Computed values

Ba2F6Ni in P-3m1
functional: r²SCAN+U
B/G: 2.15
longitudinal sound velocity: 4.78 km/s
S-wave velocity VS: 2.56 km/s
average acoustic velocity: 2.86 km/s
T_Debye: 350 K
minimum lattice contribution to the thermal conductivity: 0.93 W m⁻¹ K⁻¹

RhZr5 in P4/mmm
functional: DFT (r2SCAN)
remark: metallic, and in good metals electrons carry most of the heat
B/G: 2.50
longitudinal sound velocity: 4.79 km/s
S-wave velocity VS: 2.44 km/s
average acoustic velocity: 2.74 km/s
T_Debye: 294 K
minimum lattice contribution to the thermal conductivity: 0.70 W m⁻¹ K⁻¹

Co7Ni3 in Amm2
functional: DFT (r2SCAN)
remark: metallic, and in good metals electrons carry most of the heat
B/G: 2.09
longitudinal sound velocity: 6.23 km/s
S-wave velocity VS: 3.37 km/s
average acoustic velocity: 3.76 km/s
T_Debye: 508 K
minimum lattice contribution to the thermal conductivity: 1.5 W m⁻¹ K⁻¹

Ca5CuGa4 in P4/mmm
functional: DFT (r2SCAN)
remark: metallic, and in good metals electrons carry most of the heat
B/G: 1.54
longitudinal sound velocity: 4.56 km/s
S-wave velocity VS: 2.69 km/s
average acoustic velocity: 2.98 km/s
T_Debye: 308 K
minimum lattice contribution to the thermal conductivity: 0.67 W m⁻¹ K⁻¹

(H3O)Na3(UO2)2(SeO3)4·H2O in P-1
functional: r²SCAN+rVV10
B/G: 1.99
longitudinal sound velocity: 3.41 km/s
S-wave velocity VS: 1.87 km/s
average acoustic velocity: 2.08 km/s
T_Debye: 262 K
minimum lattice contribution to the thermal conductivity: 0.71 W m⁻¹ K⁻¹

CoNi6Sb in P4/mmm
functional: DFT (r2SCAN)
remark: metallic, and in good metals electrons carry most of the heat
B/G: 2.26
longitudinal sound velocity: 5.72 km/s
S-wave velocity VS: 3.02 km/s
average acoustic velocity: 3.38 km/s
T_Debye: 443 K
minimum lattice contribution to the thermal conductivity: 1.3 W m⁻¹ K⁻¹

PdRhZr2 in Amm2
functional: DFT (r2SCAN)
remark: metallic, and in good metals electrons carry most of the heat
B/G: 4.52
longitudinal sound velocity: 4.80 km/s
S-wave velocity VS: 1.98 km/s
average acoustic velocity: 2.25 km/s
T_Debye: 253 K
minimum lattice contribution to the thermal conductivity: 0.70 W m⁻¹ K⁻¹

FeIr in Cm
functional: DFT (r2SCAN)
remark: metallic, and in good metals electrons carry most of the heat
B/G: 2.19
longitudinal sound velocity: 4.94 km/s
S-wave velocity VS: 2.63 km/s
average acoustic velocity: 2.94 km/s
T_Debye: 370 K
minimum lattice contribution to the thermal conductivity: 1.0 W m⁻¹ K⁻¹

AlCr4MnS8 in F-43m
functional: DFT (r2SCAN)
remark: metallic, and in good metals electrons carry most of the heat
B/G: 2.22
longitudinal sound velocity: 6.27 km/s
S-wave velocity VS: 3.32 km/s
average acoustic velocity: 3.71 km/s
T_Debye: 421 K
minimum lattice contribution to the thermal conductivity: 1.0 W m⁻¹ K⁻¹

Ba3CaTe2O9 in P-3m1
functional: DFT (r2SCAN)
remark: metallic, and in good metals electrons carry most of the heat
B/G: 1.72
longitudinal sound velocity: 5.79 km/s
S-wave velocity VS: 3.32 km/s
average acoustic velocity: 3.68 km/s
T_Debye: 441 K
minimum lattice contribution to the thermal conductivity: 1.1 W m⁻¹ K⁻¹

C2Hf3Si in P6_3/mmc
functional: DFT (r2SCAN)
remark: metallic, and in good metals electrons carry most of the heat
B/G: 1.38
longitudinal sound velocity: 5.77 km/s
S-wave velocity VS: 3.50 km/s
average acoustic velocity: 3.87 km/s
T_Debye: 472 K
minimum lattice contribution to the thermal conductivity: 1.2 W m⁻¹ K⁻¹

BaNaO7ScSi2 in P2_1/m
functional: DFT (r2SCAN)
B/G: 2.04
longitudinal sound velocity: 6.42 km/s
S-wave velocity VS: 3.50 km/s
average acoustic velocity: 3.90 km/s
T_Debye: 489 K
minimum lattice contribution to the thermal conductivity: 1.3 W m⁻¹ K⁻¹

AgAs2In3Te2 in P-4m2
functional: r²SCAN+rVV10
B/G: 2.74
longitudinal sound velocity: 3.63 km/s
S-wave velocity VS: 1.80 km/s
average acoustic velocity: 2.02 km/s
T_Debye: 192 K
minimum lattice contribution to the thermal conductivity: 0.41 W m⁻¹ K⁻¹

Mg3Ru2IrSn3 in P-62m
functional: DFT (r2SCAN)
remark: metallic, and in good metals electrons carry most of the heat
B/G: 2.30
longitudinal sound velocity: 4.72 km/s
S-wave velocity VS: 2.48 km/s
average acoustic velocity: 2.77 km/s
T_Debye: 318 K
minimum lattice contribution to the thermal conductivity: 0.80 W m⁻¹ K⁻¹

Fe3Rh2Pt3 in Immm
functional: DFT (r2SCAN)
remark: metallic, and in good metals electrons carry most of the heat
B/G: 2.61
longitudinal sound velocity: 4.84 km/s
S-wave velocity VS: 2.43 km/s
average acoustic velocity: 2.73 km/s
T_Debye: 337 K
minimum lattice contribution to the thermal conductivity: 0.93 W m⁻¹ K⁻¹

Au2F12Mg in C2/c
functional: DFT (r2SCAN)
B/G: 1.70
longitudinal sound velocity: 3.06 km/s
S-wave velocity VS: 1.75 km/s
average acoustic velocity: 1.95 km/s
T_Debye: 247 K
minimum lattice contribution to the thermal conductivity: 0.66 W m⁻¹ K⁻¹

Ag6F12Pt in R-3
functional: DFT (r2SCAN)
remark: metallic, and in good metals electrons carry most of the heat
B/G: 6.05
longitudinal sound velocity: 3.51 km/s
S-wave velocity VS: 1.29 km/s
average acoustic velocity: 1.46 km/s
T_Debye: 177 K
minimum lattice contribution to the thermal conductivity: 0.56 W m⁻¹ K⁻¹

CaLaRh4 in F-43m
functional: DFT (r2SCAN)
remark: metallic, and in good metals electrons carry most of the heat
B/G: 2.89
longitudinal sound velocity: 4.78 km/s
S-wave velocity VS: 2.33 km/s
average acoustic velocity: 2.61 km/s
T_Debye: 296 K
minimum lattice contribution to the thermal conductivity: 0.76 W m⁻¹ K⁻¹